DFT results

zinc-blende HgSe, temperature: 300 by scattering in proportion to the density of states in PBEsol with spin-orbit coupling => Seebeck coefficient S at 300 K and zero doping for a scattering rate proportional to the density of states -105 uV/K